Simulation summary

tetragonal magnesium palladium telluride Mg₃Pd₁₂Te (space group P4/mmm, tetragonal)
functional: r²SCAN
energy above hull (E_hull): 43 meV per atom
crystal binding energy relative to isolated atoms: 3.94 eV per atom
density of states at the Fermi energy: 0.91 per eV per atom
unenhanced Sommerfeld coefficient γ: 34.4 mJ/(mol K²)
crystallographic density Dx: 9.87 g cm⁻³
formation energy E_f calculated with spin–orbit coupling (SOC): -0.395 eV per atom

cubic cobalt platinum silicide CoPtSi (space group F4̄3m, cubic), (1 1 0) facet, 9.6 Å film
functional: PBEsol+DMFT
γ: 18.717 mJ/(mol K²)

orthorhombic Nb₂Hf₂CN₃ (space group Pmmm, orthorhombic)
functional: PBEsol+DMFT
γ: 7.984 mJ/(mol K²)

orthorhombic copper silicide Cu₄Si (space group Imma, orthorhombic)
functional: r²SCAN
energy above hull (E_hull): 88 meV per atom
crystal binding energy relative to isolated atoms: 4.04 eV per atom
density of states at the Fermi energy: 0.27 per eV per atom
unenhanced Sommerfeld coefficient γ: 3.20 mJ/(mol K²)
crystallographic density Dx: 8.01 g cm⁻³
experiment: Cu4Si (phase not stated): density = 7.53 g/cm³

tetragonal Fe-Rh-Pt-Ga compound FeRhPtGa (space group I4̄m2, tetragonal)
functional: r²SCAN
energy above hull (E_hull): 9 meV per atom
crystal binding energy relative to isolated atoms: 5.18 eV per atom
density of states at the Fermi energy: 0.23 per eV per atom
unenhanced Sommerfeld coefficient γ: 2.16 mJ/(mol K²)
crystallographic density Dx: 12.69 g cm⁻³
formation energy E_f calculated with spin–orbit coupling (SOC): -0.516 eV per atom

cubic indium chromium chloride InCrCl₃ (space group Pm3̄m, cubic)
functional: r2SCAN+U
energy above hull (E_hull): 30 meV per atom
density of states at the Fermi energy: 0.17 per eV per atom
unenhanced Sommerfeld coefficient γ: 2.00 mJ/(mol K²)
crystallographic density Dx: 3.73 g cm⁻³

VPd3 (space group Pm-3m)
functional: PBEsol+DMFT
γ: 71.80 mJ/(mol K²)

rhombohedral FeNi₂SbO₆ (space group R3, rhombohedral)
functional: r2SCAN+U
isochoric heat capacity CV at T = 50 K: 16 J/(mol K)
isochoric heat capacity CV at T = 100 K: 64 J/(mol K)
isochoric heat capacity CV at T = 200 K: 145 J/(mol K)
isochoric heat capacity CV at T = 298 K: 188 J/(mol K)
isochoric heat capacity CV at T = 600 K: 231 J/(mol K)
isochoric heat capacity CV at T = 1000 K: 242 J/(mol K)

monoclinic copper silicide Cu₂Si (space group Cm, monoclinic)
functional: r²SCAN
energy above hull (E_hull): 124 meV per atom
crystal binding energy relative to isolated atoms: 4.10 eV per atom
density of states at the Fermi energy: 0.25 per eV per atom
unenhanced Sommerfeld coefficient γ: 1.77 mJ/(mol K²)
crystallographic density Dx: 7.08 g cm⁻³

tetragonal Ta-Co-Al compound TaCoAl₂ (space group P4/mmm, tetragonal)
functional: PBEsol+DMFT
γ: 5.836 mJ/(mol K²)

NiAs-type NbS (space group P63/mmc)
functional: PBEsol+DMFT
γ: 3.594 mJ/(mol K²)

Na3PaPu2S6 (space group C2/m)
functional: r²SCAN
energy above hull (E_hull): 8 meV per atom
crystal binding energy relative to isolated atoms: 4.70 eV per atom
density of states at the Fermi energy: 0.59 per eV per atom
unenhanced Sommerfeld coefficient γ: 16.6 mJ/(mol K²)
crystallographic density Dx: 5.68 g cm⁻³
formation energy E_f calculated with spin–orbit coupling (SOC): -1.860 eV per atom

L12 Pt₃Ti, -2% uniaxial strain along [110]
functional: PBEsol+DMFT
γ: 3.008 mJ/(mol K²)

monoclinic Mg-Pd-Au compound Mg₂Pd₄Au₃ (space group C2/m, monoclinic)
functional: r²SCAN
energy above hull (E_hull): 32 meV per atom
crystal binding energy relative to isolated atoms: 3.82 eV per atom
density of states at the Fermi energy: 0.27 per eV per atom
unenhanced Sommerfeld coefficient γ: 5.85 mJ/(mol K²)
crystallographic density Dx: 12.24 g cm⁻³
formation energy E_f calculated with spin–orbit coupling (SOC): -0.476 eV per atom

YNiO3 (space group Pnma), (001) surface, 10.3 Å film
functional: PBEsol+DMFT
γ: 30.815 mJ/(mol K²)

tetragonal chromium iron iridium nitride Cr₅FeIr₂N₂ (space group I4/mmm, tetragonal)
functional: PBEsol+DMFT
γ: 67.76 mJ/(mol K²)